r²SCAN+rVV10 run on Hg4ZnAs2Cl4 [I-4] finished: net magnetic moment = 0.00 μB per formula unit
r²SCAN+rVV10 run on Ga3Al2O6(AsO4) [C2/m] finished: net magnetic moment = 0.00 μB per formula unit
r²SCAN+rVV10 run on K4BaP2 [R3m] finished: net magnetic moment = 0.00 μB per formula unit
r²SCAN+rVV10 run on Tl3PO4 [Fm-3m] finished: net magnetic moment = 0.00 μB per formula unit
r²SCAN+rVV10 run on Sr3GaAlP4 [C2] finished: net magnetic moment = 0.00 μB per formula unit
PBE run on LiMgPdSn-type AlCoMnV finished: net magnetic moment = 0.00 μB per formula unit
r2SCAN run on triclinic MoIr₆Sc₁₇O₃₆ [P1] (remark: the magnetic order is undecided) finished: net magnetic moment = 3.0 μB per formula unit
r2SCAN run on hexagonal triuranium octoxide (remark: other calculations of this phase find no net moment) finished: net magnetic moment = 2.00 μB per formula unit
r²SCAN+rVV10 run on orthorhombic Bi₂AgNa₅ [Pmmn] finished: net magnetic moment = 0.00 μB per formula unit
PBEsol run on hexagonal Ga₅ZnPt₆ [P6̄2m] finished: net magnetic moment = 0.00 μB per formula unit
r²SCAN+rVV10 run on tetragonal Zn₄RbAs₃ [P4/mmm] finished: net magnetic moment = 0.00 μB per formula unit
PBEsol run on cubic PbTlPd [F4̄3m] finished: net magnetic moment = 0.00 μB per formula unit